DFT results

Q: What does r²SCAN give for LaTaO4 (space group P2/c)?
A: The cell volume V is 165.8 Å³, the number of atoms in the cell is 12 and the volume per atom is 13.81 Å³.

Task: estimate the r²SCAN+U result for Mn2RhGeO6 (space group R3).
Answer: cell volume V (hexagonal axes, Z = 3) 317.1 Å³

Task: estimate the PET-MAD-S 1.6 (machine-learned potential) result for Hf<sub>3</sub>ZrO<sub>8</sub> (space group I-42m, No. 121).
Answer: cell volume V 267.8 Å³ and number of formula units Z 2

Q: What does r²SCAN+rVV10 give for Sc<sub>2</sub>HBr<sub>3</sub> (space group C2/m, No. 12)?
A: The cell volume V (Z = 4) is 562.1 Å³.

Q: What does r²SCAN give for TiAu<sub>4</sub> (space group I4/m, No. 87)?
A: The cell volume V is 170.1 Å³ and the number of formula units Z is 2.

Task: estimate the HSE06 result for Ba<sub>4</sub>PbTe<sub>5</sub> (space group I4/mmm, No. 139).
Answer: cell volume V 838.6 Å³ and number of atoms in the cell 20

Task: estimate the r²SCAN+rVV10 result for Ba<sub>4</sub>IrAuBr<sub>2</sub> (space group P2/m, No. 10).
Answer: cell volume V (Z = 1) 286.2 Å³

Q: What does r²SCAN+rVV10 give for Hg<sub>4</sub>PoTe<sub>3</sub> (space group Cm, No. 8)?
A: The cell volume V is 549.3 Å³ and the number of atoms in the cell is 16.

Task: estimate the BEEF-vdW result for CdGeTeO<sub>6</sub> (space group P312, No. 149).
Answer: cell volume V 113.9 Å³, number of atoms in the cell 9 and volume per atom 12.65 Å³

Task: estimate the PBEsol result for CuSn<sub>4</sub> (space group Ccce, No. 68) (remark: doubtful: the k-mesh, or the interpolation on it, may be too coarse).
Answer: cell volume V (20 atoms) 466.8 Å³ and volume per atom 23.34 Å³

Q: What does PBE give for SrAu<sub>2</sub>In (space group Cmcm, No. 63)?
A: The cell volume V is 398.6 Å³ and the number of formula units Z is 4.

Q: What does SevenNet-l3i5 (machine-learned potential) give for Ru<sub>3</sub>Ni (space group Immm, No. 71) (remark: doubtful: it relaxed to a cell whose proportions differ from the given one's by over 8%)?
A: The cell volume V (8 atoms) is 105.1 Å³ and the volume per atom is 13.13 Å³.